{"formula": "Ba7Al10", "sg": "R-3m", "case": "(10-11) surface, outermost layer Ba, subsurface Ba, 2 Al and Al and, on the other side, outermost layer Ba, subsurface 2 Al and Al", "xc": "DFT-r2SCAN", "mean surface energy [J/m²]": 0.72, "mean tensile surface stress averaged over directions [N/m]": 0.6}
{"formula": "NbP2NCl12", "sg": "C2/c", "xc": "r²SCAN+rVV10", "nearest neighbours (P–N) [Å]": 1.55, "nearest neighbours (P–Cl) [Å]": 1.96, "nearest neighbours (Nb–Cl) [Å]": 2.36}
{"formula": "Ta2NbW", "sg": "P4/mmm", "xc": "DFT-r2SCAN", "bulk modulus [GPa]": 217}
{"formula": "Ba3Au2Zn2As4", "sg": "P-3m1", "case": "under uniaxial strain of -1.5% in the [1-100] direction", "xc": "SevenNet-l3i5 (machine-learned potential)", "lowest optical phonon at the zone centre (negative if imaginary) [cm⁻¹]": 28.15}
{"formula": "Al31Sn2Sb15As16", "sg": "P1", "xc": "HSEsol", "volume [Å³ per atom]": 26}
{"formula": "LuY3O6", "sg": "C2", "case": "at T = 300 K", "xc": "DFT-r2SCAN", "cubic forces at classical thermal displacements percent of harmonic": 14, "four phonon percent of heat carrying phonons scattering": 2, "tunnelling percent of conductivity": 5}
{"formula": "BaHfN2(001) [P4/nmm]/Te2SO7(010) [Pmn2_1] junction", "xc": "r²SCAN+rVV10", "work of separation [J/m²]": 0.53, "shortest distance across [Å]": 2.65, "interface dipole [eV]": -4.84}
{"formula": "Ba3Ru2O7", "sg": "I4/mmm", "xc": "r²SCAN+DMFT at 600 K", "magnetic ions' share of the states at the poorer edge of the gap by DMFT, taken as 0 if there is no gap or a wide band sets it [%]": 0.00}
{"formula": "Sr2CoRhO5", "sg": "Cmc2_1", "xc": "r²SCAN+U", "volume [Å³ per atom]": 13}
{"formula": "ordered PbZr0.75Ti0.25O3", "sg": "I4mm", "case": "Ti 2p XPS peak, reference: titanium, in space group 194", "xc": "DFT-r2SCAN", "binding energy from the valence band top [eV]": 455.49, "binding energy shift [eV]": 1.69, "initial state part of the shift [eV]": -0.13, "screening part of the shift [eV]": 1.82}
{"formula": "SrCoF6", "sg": "R-3", "xc": "r²SCAN+U", "mean electron mass [electron masses]": 10.00}
{"formula": "Al16P10SiAs5", "sg": "P1", "case": "dopant pair: middle", "xc": "PET-OMat-S+D3(BJ) (machine-learned potential)", "interaction energy of the pair (negative for attraction) [eV]": 0.259}
{"formula": "FeAsO2Cl", "sg": "P2_1/m", "xc": "r²SCAN+U", "shear modulus [GPa]": 20.2, "Young's modulus [GPa]": 55.3, "Poisson ratio": 0.37, "density [g/cm³]": 4.34, "hydrostatic bulk modulus [GPa]": 63.9, "universal anisotropy index": 16}
{"formula": "ordered La3BiTe1.5Se0.5", "sg": "C2/m", "xc": "r²SCAN+rVV10", "states at the Fermi level [per eV per atom]": 0.43}
{"formula": "Y2ScAlO6", "sg": "P2_1/c", "case": "hole carriers", "xc": "HSE06 + spin-orbit coupling", "highest power factor over relaxation time (300 K) [×10¹⁰ W/(m K² s)]": 9.6, "highest power factor over relaxation time (600 K) [×10¹⁰ W/(m K² s)]": 22, "highest power factor over relaxation time (900 K) [×10¹⁰ W/(m K² s)]": 28}
{"formula": "CsErTe2", "sg": "R-3m", "xc": "PBEsol+SOC", "remark": "not the ground state", "net moment [μB per atom]": 0.7}